Calculations on SrCaZnGa in Amm2, orthorhombic with DFT-r2SCAN yield a reflectance (λ = 450 nm) of 52 %, a reflectance (λ = 550 nm) of 50 %, a reflectance (λ = 633 nm) of 64 % and a reflectance (λ = 650 nm) of 64 %.
Calculations on ScRhZn2 in I4/mmm, tetragonal with DFT-r2SCAN yield a reflectance (λ = 450 nm) of 57 %, a reflectance (λ = 550 nm) of 53 %, a reflectance (λ = 633 nm) of 45 % and a reflectance (λ = 650 nm) of 44 %.
Calculations on LaIn2 in P6/mmm, hexagonal with DFT-r2SCAN yield a reflectance (λ = 450 nm) of 51 %, a reflectance (λ = 550 nm) of 55 %, a reflectance (λ = 633 nm) of 60 % and a reflectance (λ = 650 nm) of 60 %.
With DFT-r2SCAN, we obtain for Sr2Pd4GeSb3 in P-4m2, tetragonal a reflectance (λ = 450 nm) of 24 %, a reflectance (λ = 550 nm) of 57 %, a reflectance (λ = 633 nm) of 65 % and a reflectance (λ = 650 nm) of 65 %.
Calculations on CsYbAlSe3 in Cmcm, orthorhombic with r2SCAN+rVV10 yield a reflectance (λ = 450 nm) of 15 %, a reflectance (λ = 550 nm) of 15 %, a reflectance (λ = 633 nm) of 15 % and a reflectance (λ = 650 nm) of 15 %.
With DFT-r2SCAN, we obtain for Ta2Nb3 in Fmmm, orthorhombic a reflectance (λ = 450 nm) of 51 %, a reflectance (λ = 550 nm) of 47 %, a reflectance (λ = 633 nm) of 50 % and a reflectance (λ = 650 nm) of 53 %.
With DFT-r2SCAN, we obtain for Ca2YAu in P4mm, tetragonal a reflectance (λ = 450 nm) of 55 %, a reflectance (λ = 550 nm) of 61 %, a reflectance (λ = 633 nm) of 70 % and a reflectance (λ = 650 nm) of 71 %.
Calculations on TmTl3 in Pm-3m, cubic with DFT-r2SCAN yield a reflectance (λ = 450 nm) of 65 %, a reflectance (λ = 550 nm) of 73 %, a reflectance (λ = 633 nm) of 79 % and a reflectance (λ = 650 nm) of 79 %.
With DFT-r2SCAN, we obtain for Pt5CdP in P4/mmm, tetragonal a reflectance (λ = 450 nm) of 61 %, a reflectance (λ = 550 nm) of 62 %, a reflectance (λ = 633 nm) of 61 % and a reflectance (λ = 650 nm) of 60 %.
With DFT-r2SCAN, we obtain for Au7InGe2 in I4/mmm, tetragonal a reflectance (λ = 450 nm) of 59 %, a reflectance (λ = 550 nm) of 66 %, a reflectance (λ = 633 nm) of 75 % and a reflectance (λ = 650 nm) of 76 %.
Calculations on SnSbTe3 in P2_1/m, monoclinic with r2SCAN+rVV10 yield a reflectance (λ = 450 nm) of 63 %, a reflectance (λ = 550 nm) of 57 %, a reflectance (λ = 633 nm) of 54 % and a reflectance (λ = 650 nm) of 54 %.
Calculations on BaAg2Sn2 in C2/m, monoclinic with DFT-r2SCAN yield a reflectance (λ = 450 nm) of 50 %, a reflectance (λ = 550 nm) of 44 %, a reflectance (λ = 633 nm) of 44 % and a reflectance (λ = 650 nm) of 43 %.
Calculations on YNi3B2 in P6/mmm, hexagonal with DFT-r2SCAN yield a reflectance (λ = 450 nm) of 37 %, a reflectance (λ = 550 nm) of 52 %, a reflectance (λ = 633 nm) of 59 % and a reflectance (λ = 650 nm) of 59 %.
Calculations on Ag3Ga8 in Pm-3m, cubic with DFT-r2SCAN yield a reflectance (λ = 450 nm) of 80 %, a reflectance (λ = 550 nm) of 81 %, a reflectance (λ = 633 nm) of 83 % and a reflectance (λ = 650 nm) of 83 %.
Calculations on Zr6Ru5Pt in Immm, orthorhombic with DFT-r2SCAN yield a reflectance (λ = 450 nm) of 46 %, a reflectance (λ = 550 nm) of 46 %, a reflectance (λ = 633 nm) of 51 % and a reflectance (λ = 650 nm) of 52 %.
Calculations on CaPd2Bi in Pmmn, orthorhombic with DFT-r2SCAN yield a reflectance (λ = 450 nm) of 46 %, a reflectance (λ = 550 nm) of 51 %, a reflectance (λ = 633 nm) of 52 % and a reflectance (λ = 650 nm) of 52 %.